Calculated properties

* titanium copper silicide Ti<sub>2</sub>CuSi<sub>2</sub> in C2/m, #12: r²SCAN color coordinate L* 75, redness (a*) 0.00, b* value 3, CIE 1976 a,b chroma 3
* Ba8IrAu3 in C222: r²SCAN Ba 5p electron count per atom (filled states) 6.0, barium 5p band centre (filled states only, Fermi level at zero) -14.40 eV, Ir 5d electron count per atom (filled states) 8.9, iridium 5d band centre (filled states only, Fermi level at zero) -2.01 eV, Au 5d electron count per atom (filled states) 9.8, gold 5d band centre (filled states only, Fermi level at zero) -4.85 eV